Calculated properties

At the Boltzmann equation in PET-MAD, on a structure that the potential relaxed and DFT didn't, with Ga's mass set to 52 level, copper gallium oxide (CuGaO₂) (R3̄m) (temperature: 300, mass of: Ga, mass: 52.0) shows a mean lattice thermal conductivity at 300 K by the Boltzmann equation in a learned potential, with one element's mass changed of 30.25 W/(m K), a lattice thermal conductivity in its best direction at 300 K by the Boltzmann equation in a learned potential, with one element's mass changed of 49.25 W/(m K), a lattice thermal conductivity in its worst direction at 300 K by the Boltzmann equation in a learned potential, with one element's mass changed of 20.75 W/(m K), a ratio of the best direction's lattice thermal conductivity to the worst's at 300 K by the Boltzmann equation in a learned potential, with one element's mass changed of 2.37, a mean lattice thermal conductivity with one isotope of each element at 300 K by the Boltzmann equation in a learned potential, with one element's mass changed of 30.95 W/(m K) and a mean width of the phonons, as a share of their frequency, at 300 K by the Boltzmann equation in a learned potential, with one element's mass changed of 2.08 %.